Computed values

Q: What does r²SCAN+U give for CoSbAsO6 in P-31c, trigonal?
A: The constant-volume heat capacity at 50 K is 17.1 J/(mol K), the constant-volume heat capacity at 100 K is 54.0 J/(mol K), the constant-volume heat capacity at 200 K is 117.9 J/(mol K), the constant-volume heat capacity at 298 K is 158.4 J/(mol K), the constant-volume heat capacity at 600 K is 203.4 J/(mol K) and the constant-volume heat capacity at 1000 K is 216.9 J/(mol K).

Task: estimate the r²SCAN+U result for AlCrO3 in R-3, rhombohedral.
Answer: constant-volume heat capacity at 50 K 2.5 J/(mol K), constant-volume heat capacity at 100 K 17.0 J/(mol K), constant-volume heat capacity at 200 K 57.0 J/(mol K), constant-volume heat capacity at 298 K 83.0 J/(mol K), constant-volume heat capacity at 600 K 111.5 J/(mol K) and constant-volume heat capacity at 1000 K 119.5 J/(mol K)

Task: estimate the r²SCAN+rVV10 result for platinum diselenide (PtSe2) in R-3m, rhombohedral.
Answer: constant-volume heat capacity at 50 K 19.8 J/(mol K), constant-volume heat capacity at 100 K 46.8 J/(mol K), constant-volume heat capacity at 200 K 65.7 J/(mol K), constant-volume heat capacity at 298 K 70.5 J/(mol K), constant-volume heat capacity at 600 K 73.8 J/(mol K) and constant-volume heat capacity at 1000 K 74.4 J/(mol K)

Task: estimate the r2SCAN result for apatite-type strontium chlorovanadate (Sr5V3O12Cl).
Answer: constant-volume heat capacity at 50 K 103 J/(mol K), constant-volume heat capacity at 100 K 225 J/(mol K), constant-volume heat capacity at 200 K 349 J/(mol K), constant-volume heat capacity at 298 K 410 J/(mol K), constant-volume heat capacity at 600 K 483 J/(mol K) and constant-volume heat capacity at 1000 K 508 J/(mol K)